First-principles data

| Crystal | Symmetry | Theory | Absorption of a small sphere in water (400 to 700 nm) [μm²/μm³] | Absorption of a small sphere in water (700 to 1350 nm) [μm²/μm³] |
|---|---|---|---|---|
| tetragonal Cu-Ga compound CuGa5 | I4/mcm, tetragonal | DFT-r2SCAN | 4.6 | 1.5 |
| tetragonal Ca-Pd-Cu-Ag compound Ca2Pd5Cu2Ag | P4/mbm, tetragonal | DFT-r2SCAN | 18 | 5.1 |
| monoclinic barium copper silicide (BaCu3Si2) | C2/m, monoclinic | DFT-r2SCAN | 21 | 7.8 |
| rhombohedral Pd-Pt-Ag compound Pd2PtAg2 | R-3m, rhombohedral | DFT-r2SCAN | 19 | 3.3 |
| MoNiPt2 | I4/mmm | DFT-r2SCAN | 6.3 | 3.0 |
| orthorhombic protactinium ruthenium boride (PaRuB4) | Cmmm, orthorhombic | DFT-r2SCAN | 11 | 5.8 |
| Pt2AgB | R-3m | DFT-r2SCAN | 21 | 4.6 |
| MgNi2Sn | P63/mmc | DFT-r2SCAN | 15 | 11 |
| MgGa4Al | P-6m2 | DFT-r2SCAN | 4.9 | 2.0 |
| orthorhombic ScGeSi | Cmcm, orthorhombic | DFT-r2SCAN | 15 | 4.9 |
| PuZrAs2 | R-3m | DFT-r2SCAN | 16 | 6.1 |
| cubic Sc-Ni-Ru-Ga compound ScNiRuGa | F-43m, cubic | DFT-r2SCAN | 13 | 5.9 |
| rhombohedral vanadium gold carbide (V2AuC) | R-3m, rhombohedral | DFT-r2SCAN | 15 | 4.5 |
| tetragonal ordered FeGe0.5Si0.5 | P4/mmm, tetragonal | DFT-r2SCAN | 12 | 5.2 |
| tetragonal Ag-In-Bi compound Ag2In2Bi | P4/mbm, tetragonal | DFT-r2SCAN | 7.8 | 2.0 |
| hexagonal Y-Mg-Pd-Au compound Y3Mg3Pd2Au | P-62m, hexagonal | DFT-r2SCAN | 24 | 5.7 |
| tetragonal Sc-Rh-Ir compound Sc2RhIr | P4/mmm, tetragonal | DFT-r2SCAN | 23 | 4.4 |
| monoclinic Ba5GeBr5 | C2/m, monoclinic | r2SCAN+rVV10 | 15 | 9.1 |
| BaAsF | C2/m | r2SCAN+rVV10 | 16 | 3.7 |
| MgRhAgIn | F-43m | DFT-r2SCAN | 28 | 5.9 |
| tetragonal Sr-Ca-Ga compound SrCa2Ga2 | P4/mbm, tetragonal | DFT-r2SCAN | 37 | 5.7 |
| orthorhombic Fe-Co-Ni-Pt compound FeCoNiPt | Pmmm, orthorhombic | DFT-r2SCAN | 11 | 4.2 |
| TaW | Cm | DFT-r2SCAN | 12 | 5.1 |
| orthorhombic Ta-V compound TaV | Cmcm, orthorhombic | DFT-r2SCAN | 9.5 | 3.2 |
| IrPd3Ge4 | Pm | DFT-r2SCAN | 13 | 5.2 |
| hexagonal barium zinc silicide (BaZnSi) | P6_3/mmc, hexagonal | DFT-r2SCAN | 13 | 4.8 |
| monoclinic Ni-Cu compound NiCu5 | C2/m, monoclinic | DFT-r2SCAN | 20 | 4.2 |
| rhombohedral Ti-Pd-Al compound Ti3Pd2Al2 | R-3m, rhombohedral | DFT-r2SCAN | 15 | 5.1 |
| orthorhombic titanium rhodium carbide (Ti3RhC) | Imma, orthorhombic | DFT-r2SCAN | 11 | 5.4 |
| Nb2IrPd | P4/mmm | DFT-r2SCAN | 11 | 3.6 |
| NbPdSi | P21/m | DFT-r2SCAN | 12 | 4.7 |
| monoclinic Ti-Rh-Pd compound Ti3Rh2Pd2 | C2/m, monoclinic | DFT-r2SCAN | 9.0 | 4.3 |